Simulation summary

rhodium vanadate (Cmcm), 300 K by r2SCAN meta-GGA -> cutoff frequency for 50% of the phonon heat transport 72 cm⁻¹, cutoff frequency for 90% of the phonon heat transport 193 cm⁻¹